Ca$_{2}$Ir$_{3}$Pb (R$\bar{3}$m) was studied in r2SCAN meta-GGA, where its volume of the conventional unit cell (hexagonal axes) equals 356.6 Å³, its number of atoms in the cell equals 18 and its volume per atom equals 19.81 Å³. Ga$_{9}$SnBi$_{2}$ (P4/mmm) was studied in DFT (PBEsol), where its volume of the conventional unit cell (12 atoms) equals 256.3 Å³. Within r2SCAN meta-GGA, Mo2Rh5Ir (Amm2) is found to have a volume of the conventional unit cell of 225.0 Å³ and a number of atoms in the cell of 16. Within N12, Pd$_{4}$InSn$_{2}$Sb (Pmm2) is found to have a volume of the conventional unit cell (Z = 1) of 147.9 Å³. Within SevenNet-l3i5 (machine-learned potential), SnGe (F222) is found to have a volume of the conventional unit cell of 575.9 Å³, a number of formula units Z of 12 and a volume per atom of 24.00 Å³. Within r2SCAN meta-GGA, YZn$_{2}$Ge (P4/mmm) is found to have a volume of the conventional unit cell (Z = 1) of 74.48 Å³. NaAgF$_{2}$ (P2$_{1}$/m) was studied in r2SCAN+D3(BJ), where its volume of the conventional unit cell equals 104.6 Å³, its number of formula units Z equals 2 and its volume per atom equals 13.07 Å³. Within r2SCAN+rVV10, SbSe$_{2}$ (C2/m) is found to have a volume of the conventional unit cell of 660.7 Å³ and a number of atoms in the cell of 24. Within HSE12+SOC, La$_{12}$Sn$_{3}$Al (P4/mmm) is found to have a volume of the conventional unit cell of 515.6 Å³ and a number of atoms in the cell of 16. CsAgC2 (P4/mmm) was studied in SevenNet-l3i5 (machine-learned potential), where its volume of the conventional unit cell equals 125.9 Å³ and its number of formula units Z equals 1. Within CHGNet 0.3.0 (machine-learned potential), NbO (Pm$\bar{3}$m) is found to have a volume of the conventional unit cell (6 atoms) of 77.62 Å³. Within DFT (PBEsol), Mo$_{3}$Ru$_{3}$AgAl (Pmm2) is found to have a volume of the conventional unit cell of 117.2 Å³, a number of formula units Z of 1 and a volume per atom of 14.65 Å³.